At the hybrid DFT (HSE06) level, lithium replacing cadmium in ordered Hg0.5Cd0.5S (Pmn2_1) shows an ε(+1/-1) − E_v of 0.39 eV and an E_c − ε(+1/-1) of 0.85 eV.
According to DFT (r2SCAN), Hf5C4O (R-3m) (-2% [11-20] uniaxial strain) has an atomic volume of 12.3 Å^3/atom.
According to DFT (r2SCAN), LiY2IrO6 (P2_1/c) has a ΔE_hull of 6 meV per atom, a cohesive energy of 6.00 eV/atom, a mass density of 6.95 g/cc, a SOC-corrected formation energy of -2.612 eV/atom and a cohesive energy with SOC of 5.93 eV/atom.
At the r2SCAN+rVV10 level, LaYGeSe (R3m) shows an atomic volume of 27.2 Å^3/atom.
At the hybrid DFT (HSE06) level, Hg(SeH)I (R3m) shows a calculated bandgap energy of 0.58 eV.
At the r2SCAN+rVV10 level, CsKS (P4/nmm) shows a shear modulus of 8 GPa and an elastic modulus of 21 GPa.
According to DFT (r2SCAN), W3Al4Ge2 (C2) has a mean atoms-in-molecules (AIM) basin volume for W of 23.7 Å³, a mean atoms-in-molecules (AIM) basin volume for Al of 7.2 Å³ and a mean atoms-in-molecules (AIM) basin volume for Ge of 17.4 Å³.
According to DFT (r2SCAN), GaAlP2 (R3m) has an average QTAIM charge of Ga of 0.91 e, an average QTAIM charge of Al of 2.19 e and an average QTAIM charge of P of -1.55 e.
According to DFT (r2SCAN), CsNbMoO6 (P3) has an average QTAIM charge of Cs of 0.93 e, an average QTAIM charge of Nb of 2.79 e, an average QTAIM charge of Mo of 2.82 e and an average QTAIM charge of O of -1.09 e.
According to DFT (r2SCAN), Ca3Mg2Ag7 (R-3m) has a reflectance at a wavelength of 450 nm of 76 %, a reflectance at a wavelength of 550 nm of 83 %, a reflectance at a wavelength of 633 nm of 86 % and a reflectance at a wavelength of 650 nm of 86 %.
At the DFT (r2SCAN) level, thallous chlorate (R3m) shows an average phonon frequency of the Tl atoms of 40 cm⁻¹, an average phonon frequency of the Cl atoms of 474 cm⁻¹ and an average phonon frequency of the O atoms of 397 cm⁻¹.
At the r2SCAN+rVV10 level, V2CrMo2 (I4mm) shows an electronic DOS in a window of about ±0.4 eV centered on the Fermi energy of 0.665 states/eV per atom and an E_mix (ref. V2Cr3 and V2Mo3, both I4/mmm) of 27.20 meV per atom.